Computed values

Q: What does r2SCAN give for trigonal CaGe2Br6 [P-31m]?
A: The rigidity modulus is 12 GPa and the E-modulus is 33 GPa.

Q: What does r2SCAN give for hexagonal AgTaS2 [P6_3/mmc]?
A: The lightness (L*) is 69, the a* is -8, the CIELAB yellow-blue coordinate b* is 20 and the metric chroma C*ab is 21.

Q: What does r2SCAN with spin–orbit coupling give for holes in AlVO4 [Cmcm]?
A: The thermopower S with 1e+18 carriers/cm³ at 900 K is 765 μV/K, the thermopower S with 1e+19 carriers/cm³ at 900 K is 567 μV/K, the thermopower S with 1e+20 carriers/cm³ at 900 K is 370 μV/K and the thermopower S with 1e+21 carriers/cm³ at 900 K is 187 μV/K.

Task: estimate the r2SCAN+rVV10 shifted to the HSE06 gap result for SrGeSe3 [C2/m].
Answer: calculated absorption edge offset above Eg 0.41 eV, direct absorption edge (α = 10 μm⁻¹) 2.63 eV, α at 589 nm (direct transitions only) 0.00 per μm and photovoltaic efficiency limit of a 0.5 μm film from direct optical transitions 13.7 %

Q: What does r2SCAN give for tetragonal ordered BaW0.5Mo0.5O4 [I-4]?
A: The vibrational free energy at 50 K is 63 meV per atom, the vibrational free energy at 100 K is 60 meV per atom, the vibrational free energy at 200 K is 45 meV per atom, the vibrational free energy at 298 K is 23 meV per atom, the vibrational free energy at 600 K is -83 meV per atom and the vibrational free energy at 1000 K is -278 meV per atom.

Task: estimate the rSCAN result for InHS [P-1] (remark: doubtful: it includes the strain energy of another functional's geometry).
Answer: ΔHf -0.48 eV/atom

Task: estimate the HSE06 result for a Zn vacancy (VZn) in orthorhombic Ba2ZnBi2 [Ibam].
Answer: (0/−) charge transition level above the VBM 0.01 eV, (0/−) charge transition level below the CBM 0.54 eV, (−/2−) charge transition level above the VBM 0.04 eV and (−/2−) charge transition level below the CBM 0.51 eV

Task: estimate the r2SCAN+rVV10 result for SrCaMgAs2 [Cmc21].
Answer: bulk modulus K 46 GPa

Task: estimate the r2SCAN with spin–orbit coupling result for tetragonal Mn4CoRu3 [P4/mmm].
Answer: orbital contribution to the Co magnetic moment with spins oriented along the a axis 0.043 Bohr magnetons

Task: estimate the r2SCAN+rVV10 result for monoclinic K3YBi2Te6 [C2/m].
Answer: number of 3p electrons per potassium atom in filled states 6.0, occupied K 3p band center relative to the valence band maximum -13.57 eV, number of 4d electrons per yttrium atom in filled states 1.8, number of 6s electrons per bismuth atom in filled states 2.0, occupied Bi 6s band center relative to the valence band maximum -10.15 eV and number of 6p electrons per bismuth atom in filled states 2.5

Task: estimate the phonons at Γ and the response to a field (r2SCAN+rVV10) result for orthorhombic Mo2SBr2 [Cmcm].
Answer: static dielectric constant εs (AMSET input) 9.1 and effective POP energy 29 meV

Q: What does r2SCAN give for tetragonal LaRhGe3 [I4mm]?
A: The superconducting critical temperature Tc at μ* = 0.10 is 0.41 K and the superconducting critical temperature Tc at μ* = 0.16 is 0.00 K.

Q: What does r2SCAN give for tetragonal La4Cu4O4Se3S [P4mm]?
A: The bulk modulus K is 84 GPa.

Q: What does HSE06 give for tetragonal YCrO4 (yttrium chromate(V)) [I4_1/amd]?
A: The calculated Eg is 2.23 eV.

Q: What does r2SCAN+rVV10 give for Hf3SSe3Te2 [Cm] (-1.5% uniaxial strain along [010])?
A: The DOS near EF (about ±0.2 eV) is 0.066 states/eV per atom, the strain energy Es is 2.205 meV per atom and the uniaxial stress (tension positive) is -1.580 GPa.

Q: What does r2SCAN give for orthorhombic Cu2GaF6 [Pnnm]?
A: The C44 is 23.2 GPa, the C55 is 13.3 GPa and the C66 is 16.8 GPa.

Q: What does r2SCAN+U give for alpha-plutonium sesquioxide?
A: The m(O) is -0.05 Bohr magnetons.

Task: estimate the LDA result for orthorhombic CSe2 (carbon diselenide) [Cmce] (at 4.5 GPa).
Answer: calculated Eg 0.32 eV

Q: What does SevenNet-0 (machine-learned potential) give for tetragonal Sn2CSi5 [P-42m]?
A: The ΔHf is 0.27 eV/atom.

Q: What does r2SCAN give for orthorhombic NiCuAl [Pnma]?
A: The hyperbolic window width is 0.00 eV and the mean imaginary dielectric constant ε₂ due to interband transitions at wavelengths of 800 to 2500 nm is 30.

Q: What does r2SCAN+rVV10 give for tetragonal Cs4TlBr5 [I4]?
A: The rigidity modulus is 5.3 GPa, the E-modulus is 14.2 GPa, the Poisson's ratio is 0.33, the density is 4.21 g/cm3, the bulk modulus under hydrostatic loading is 14.1 GPa and the Ranganathan–Ostoja-Starzewski anisotropy index is 7.0.

Q: What does r2SCAN give for Y3Cu [Cmcm]?
A: The bare plasma frequency ωpl is 1.94 eV, the vF,rms is 2.28 ×10⁵ m/s, the figure of merit ρ0λ is 32.6 ×10⁻¹⁶ Ω m², the smallest principal plasma frequency is 1.28 eV, the ħω_p (max) is 2.55 eV and the ρλ along the most favorable axis is 20.0 ×10⁻¹⁶ Ω m².

Q: What does r2SCAN give for tetragonal MgVRh [I4/mmm]?
A: The PDOS(EF) of vanadium 3d orbitals per eV per atom of V is 0.62 and the PDOS(EF) of rhodium 4d orbitals per eV per atom of Rh is 0.27.

Task: estimate the SevenNet-l3i5 (machine-learned potential) result for tetragonal Hf5Os4Co [P4/mmm] (-1.5% biaxial strain in the (001) plane).
Answer: volume per atom 16.9 Å³/atom